Crystal & Symmetry & Theory & Remark & Result \\
\hline
Zr3Nb3Ir2 & Pmm2, orthorhombic & DFT-r2SCAN & - & unit-cell volume 146.3 Å³; number of atoms in the cell 8 \\
InBN2 & Cm, monoclinic & DFT (LDA) & - & volume of the conventional unit cell (16 atoms) 177.8 Å³; volume per atom 11.11 Å³ \\
FeNi4Cd3 & P4/mmm, tetragonal & DFT-r2SCAN & - & conventional cell volume (8 atoms) 111.8 Å³ \\
HfZn5 & F-43m, cubic & DFT-r2SCAN & - & unit cell volume 371.0 Å³; number of atoms in the cell 24 \\
ordered Mg0.75Cd0.25F2 & Cmcm, orthorhombic & DFT-PBE & - & unit cell volume 610.4 Å³; number of atoms in the cell 48 \\
LiIrAu & Imma, orthorhombic & DFT-PBEsol & - & cell volume 206.2 Å³; number of formula units Z 4 \\
Pd3Pt4Al & I4/mmm, tetragonal & DFT-r2SCAN & - & volume of the unit cell 237.4 Å³; number of formula units Z 2 \\
Sc4Ta3NbO16 & C2, monoclinic & DFT-PBEsol & - & conventional cell volume 556.2 Å³; number of formula units Z 2; volume per atom 11.59 Å³ \\
Sr2Si2As3P & C2 & DFT-r2SCAN & - & unit-cell volume 397.6 Å³; number of formula units Z 2 \\
HfMnFeAl & F-43m, cubic & DFT-r2SCAN & - & unit-cell volume (16 atoms) 238.1 Å³ \\
Co2CuGe2 & P3m1 & DFT-r2SCAN & - & unit cell volume 65.00 Å³; number of atoms in the cell 5 \\
WTiSiC3 & P3m1, trigonal & LAK & - & conventional cell volume (6 atoms) 74.13 Å³ \\
HgGa4As4Se & R3m, rhombohedral & r²SCAN+rVV10 & - & cell volume V (hexagonal axes, Z = 3) 707.1 Å³ \\
Ta5W4Cu & P4/mmm, tetragonal & PET-MAD-S 1.6 (machine-learned potential) & - & cell volume (10 atoms) 164.8 Å³ \\
Zr6CO8Se2 & P-3m1 & r²SCAN+rVV10 & - & unit cell volume (17 atoms) 231.0 Å³ \\
Mn3Si2Se6 & P-31c, trigonal & DFT-r2SCAN & - & volume of the conventional unit cell (22 atoms) 494.6 Å³; volume per atom 22.48 Å³ \\
Ti3Ge & P6_3/mmc, hexagonal & DFT-PBEsol & - & unit cell volume 124.1 Å³; number of atoms in the cell 8 \\
ZrNbCN & R3m, rhombohedral & PET-OMAD-S (machine-learned potential) & - & unit cell volume (hexagonal axes, 12 atoms) 137.6 Å³; volume per atom 11.46 Å³ \\
ordered BaS0.5Se0.5 & R3m, rhombohedral & DFT-PBEsol & - & unit cell volume (hexagonal axes) 401.2 Å³; number of atoms in the cell 12; volume per atom 33.43 Å³ \\
KPb2Cl5 & P21/c & AM05 & it relaxed far from the starting structure & unit cell volume 900.5 Å³; number of formula units Z 4 \\
copper germanium sulfide & Imm2, orthorhombic & DFT-r2SCAN & - & unit cell volume 219.5 Å³; number of formula units Z 2; volume per atom 18.29 Å³ \\
Ga3AsSb2 & I-4m2, tetragonal & DFT-PBEsol & - & unit cell volume (12 atoms) 320.1 Å³ \\
BaRu2O6 & P6_3/mcm, hexagonal & DFT-r2SCAN & - & volume of the conventional unit cell 268.2 Å³; number of atoms in the cell 18 \\
CoCuSi2 & Pmn21 & DFT-PBEsol & - & unit cell volume (Z = 2) 96.95 Å³; volume per atom 12.12 Å³ \\